Calculations on WSi3 (space group I4/mmm) with r2SCAN yield a volume of the conventional unit cell of 2309 Å³ and a number of formula units Z of 40.
Calculations on GaAl2N3 (space group P63mc) with r2SCAN yield a unit cell volume (Z = 2) of 128.9 Å³.
Calculations on germanium arsenide (space group P4/mmm) with MACE-MPA-0 (machine-learned potential) yield a volume of the unit cell (2 atoms) of 40.04 Å³.
Calculations on Ti6Ni7 (space group R-3m) with r2SCAN yield a volume of the conventional unit cell (hexagonal axes, Z = 3) of 505.8 Å³ and a volume per atom of 12.97 Å³.
Calculations on Y6Mg6N4Se7Br2F2 (space group C2/m) with r2SCAN yield a unit cell volume of 1056 Å³ and a number of formula units Z of 2.
With HSE06, we obtain for Ru2MoCrN4 (space group P-6m2) a cell volume V (8 atoms) of 73.43 Å³.
With PW91, we obtain for SnC (space group Fm-3m) a cell volume (8 atoms) of 116.3 Å³ and a volume per atom of 14.53 Å³.
Calculations on Ba4Hg3In (space group I4/mmm) with r2SCAN yield a cell volume V of 590.1 Å³, a number of atoms in the cell of 16 and a volume per atom of 36.88 Å³.
Calculations on BeHg2Zn2Se5 (space group I-4m2) with HSE06 yield a cell volume (Z = 2) of 482.1 Å³.
With PET-MAD-S 1.6 (machine-learned potential), we obtain for NbW6Al (space group C2/m) a cell volume (16 atoms) of 256.5 Å³.
Calculations on Mg2Re2O7 (space group Fd-3m) with PBEsol yield a conventional cell volume (88 atoms) of 1003 Å³ and a volume per atom of 11.40 Å³.
Calculations on Zr4Al2CN (space group P-3m1) with PET-OMat-S (machine-learned potential) yield a conventional cell volume (8 atoms) of 135.9 Å³ and a volume per atom of 16.98 Å³.
With PET-MAD-S 1.6 (machine-learned potential), we obtain for CsCl-type ZrRh a unit cell volume of 35.90 Å³, a number of atoms in the cell of 2 and a volume per atom of 17.95 Å³.
With r2SCAN, we obtain for CaAl2As2 (space group R-3m) a unit cell volume (hexagonal axes) of 349.1 Å³ and a number of atoms in the cell of 15.
With PBE+U, we obtain for BaFe2Cr2O8 (space group R-3) a cell volume (hexagonal axes) of 523.8 Å³ and a number of formula units Z of 3.
Calculations on LiSr2Mg2AlN4 (space group P21/m) with r2SCAN yield a volume of the unit cell (20 atoms) of 271.0 Å³ and a volume per atom of 13.55 Å³.
Calculations on CsCl-type ruthenium monosilicide with optB88-vdW yield a unit cell volume of 25.70 Å³ and a number of atoms in the cell of 2.
With r2SCAN, we obtain for HfGe2 (space group Fddd) a unit cell volume (Z = 8) of 421.9 Å³.
With r2SCAN+U, we obtain for Ca3Fe2TiO8 (space group P21) a cell volume V (28 atoms) of 336.8 Å³ and a volume per atom of 12.03 Å³.
With r2SCAN+rVV10, we obtain for MgSc2Te4 (space group Pnma) a unit cell volume (28 atoms) of 855.7 Å³ and a volume per atom of 30.56 Å³.
Calculations on CdI2-type vanadium(II) chloride with r2SCANh yield a unit cell volume of 68.07 Å³ and a number of atoms in the cell of 3.
With r2SCAN, we obtain for Ba5Sn3 (space group I4/mcm) a unit-cell volume of 1413 Å³, a number of formula units Z of 4 and a volume per atom of 44.16 Å³.
With PBEsol, we obtain for Ba7Y3O2 (space group Cmmm) a volume of the conventional unit cell (Z = 2) of 848.0 Å³.
Calculations on CdSiS3 (space group R-3) with r2SCAN+D3(BJ) yield a cell volume (hexagonal axes) of 561.3 Å³ and a number of formula units Z of 6.
With rev-vdW-DF2, we obtain for BiSF (space group P3m1) a unit cell volume (3 atoms) of 61.35 Å³ and a volume per atom of 20.45 Å³.
With r2SCAN+rVV10, we obtain for NaBi3O3SICl (space group P21/m) a volume of the conventional unit cell (Z = 4) of 827.2 Å³.
Calculations on LaTaO4 (space group P-4m2) with PBEsol yield a unit-cell volume (Z = 1) of 73.79 Å³.
Calculations on Pb2Ti2O5 (space group P4/mmm) with HSE06 yield a unit-cell volume of 125.1 Å³ and a number of atoms in the cell of 9.
Calculations on Ta2W3Ru4 (space group P-3m1) with PBEsol yield a cell volume of 137.6 Å³ and a number of atoms in the cell of 9.
With GFN1-xTB (tight binding), we obtain for GeSi3 (space group R-3m) a volume of the conventional unit cell (hexagonal axes) of 283.1 Å³, a number of formula units Z of 3 and a volume per atom of 23.59 Å³.
With PET-MAD-S 1.6 (machine-learned potential), we obtain for RhCu2Ga (space group P4/mmm) a unit cell volume (Z = 1) of 50.39 Å³.
Calculations on Cu2NiWO5 (space group P-1) with r2SCAN+U yield a unit-cell volume (18 atoms) of 239.6 Å³.